| formula | space group | functional | result |
|---|---|---|---|
| PbCdSnS3 | P3m1 | HISS | unit cell volume 141.4 Å³; number of formula units Z 1; volume per atom 23.56 Å³ |
| Ni2AuIn | F-43m | DFT-r2SCAN | cell volume V 235.3 Å³; number of formula units Z 4 |
| Mn3Sn | P6_3/mmc | MACE-MPA-0 (machine-learned potential) | unit cell volume 111.3 Å³; number of atoms in the cell 8 |
| ZnS2 | Pa-3 | DFT-HSE06 | cell volume V 212.0 Å³; number of atoms in the cell 12; volume per atom 17.67 Å³ |
| Cs2ZnS2 | Ibam | revPBE | unit-cell volume (Z = 4) 701.6 Å³; volume per atom 35.08 Å³ |
| Ag2CuSn | Pmn2_1 | PET-MAD-S 1.6 (machine-learned potential) | cell volume V (Z = 2) 138.0 Å³ |
| La2MoO6 | I-42m | PET-OMat-S (machine-learned potential) | unit cell volume 301.6 Å³; number of formula units Z 2; volume per atom 16.75 Å³ |
| zinc-blende GeC | F-43m | DFT (LDA) | unit cell volume 95.24 Å³; number of atoms in the cell 8; volume per atom 11.91 Å³ |
| Ba2As | R-3m | r²SCAN+rVV10 | cell volume V (hexagonal axes, Z = 3) 454.0 Å³ |
| MgGeN2 | P-6m2 | MACE-MPA-0 (machine-learned potential) | unit cell volume (Z = 1) 46.38 Å³ |
| YSc2GaN4 | Pmm2 | DFT-PBEsol | conventional cell volume 114.0 Å³; number of formula units Z 1; volume per atom 14.25 Å³ |
| HfV2SiC4 | P3m1 | DFT-HSE06 | unit cell volume 96.42 Å³; number of formula units Z 1 |